According to strained cells' stresses (r²SCAN), MgIn₂SnO₆ [Ibca] (temperature: 300, bands: hse06, carriers: electrons, doping: 19) has a longitudinal modulus, as AMSET was given it of 261 GPa.